DFT results

With r²SCAN, we obtain for Mg2ZnCdO4 [C2/m] a unit cell volume (16 atoms) of 166.5 Å³.

Calculations on HgCd(SCN)4 [I-4] with r²SCAN yield a volume of the unit cell of 572.6 Å³ and a number of atoms in the cell of 28.

Calculations on Hf2TaVCr8 [P-4m2] with r²SCAN yield a unit cell volume of 165.6 Å³, a number of atoms in the cell of 12 and a volume per atom of 13.80 Å³.

Calculations on KMgGaF6 [Imma] with r²SCAN yield a unit cell volume of 521.3 Å³ and a number of atoms in the cell of 36.

With optB86b-vdW, we obtain for Ba2PdAl [R3m] a volume of the conventional unit cell (hexagonal axes, 12 atoms) of 445.9 Å³.

Calculations on K2W4O13 [P-3] with r2SCAN+rVV10 yield a volume of the unit cell of 815.7 Å³ and a number of atoms in the cell of 57.

With SevenNet-l3i5 (machine-learned potential), we obtain for VGeSi [F222] a unit cell volume (Z = 8) of 332.2 Å³.

With r²SCAN, we obtain for Sc4O3N [R-3m] a unit cell volume (hexagonal axes) of 265.9 Å³ and a number of atoms in the cell of 24.

Calculations on Y2Pt2O7 [Fd-3m] with r²SCAN yield a volume of the conventional unit cell (Z = 8) of 1057 Å³.

With rev-vdW-DF2, we obtain for W2Se3Te [P3m1] a unit cell volume of 130.4 Å³, a number of formula units Z of 1 and a volume per atom of 21.74 Å³.

With r²SCAN, we obtain for Rb4TlH5 [R-3m] a unit cell volume (hexagonal axes) of 756.5 Å³, a number of formula units Z of 3 and a volume per atom of 25.22 Å³.

With r²SCAN, we obtain for Cs2BiInI6 [Fm-3m] a cell volume V (Z = 4) of 1988 Å³.

With PBEsol, we obtain for TaNbP2 [Imm2] a volume of the unit cell of 124.1 Å³ and a number of atoms in the cell of 8.

Calculations on Pb3Sn2ZnS6 [C2/m] with r²SCAN yield a cell volume V of 593.6 Å³, a number of formula units Z of 2 and a volume per atom of 24.73 Å³.

Calculations on KBiHf2O6 [I-42m] with r²SCAN yield a cell volume of 270.0 Å³ and a number of atoms in the cell of 20.

Calculations on Ga3NAs2 [P3m1] with LDA yield a unit cell volume (6 atoms) of 109.5 Å³ and a volume per atom of 18.25 Å³.

Calculations on Ta2Cd [I4/mmm] with WC yield a unit-cell volume of 111.1 Å³ and a number of formula units Z of 2.

Calculations on MgBeSiO4 [Cmcm] with r²SCAN yield a cell volume V (Z = 4) of 251.4 Å³.

With PBEsol, we obtain for WS3 [Pm-3m] a cell volume V of 99.83 Å³ and a number of atoms in the cell of 4.

Calculations on Ga3AlN4 [P3m1] with PBE yield a volume of the conventional unit cell of 94.36 Å³ and a number of formula units Z of 1.

Calculations on InGaN2 [P3m1] with PBEsol yield a cell volume V of 53.59 Å³ and a number of atoms in the cell of 4.

Calculations on Nb5Sb [Cmmm] with PET-MAD-S 1.6 (machine-learned potential) yield a volume of the unit cell of 222.3 Å³ and a number of atoms in the cell of 12.

With HSE06, we obtain for TaCo2In [Fm-3m] a cell volume V (16 atoms) of 235.7 Å³ and a volume per atom of 14.73 Å³.

Calculations on Bi2SiTe4 [R-3m] with r2SCAN+rVV10 yield a unit-cell volume (hexagonal axes) of 668.6 Å³ and a number of formula units Z of 3.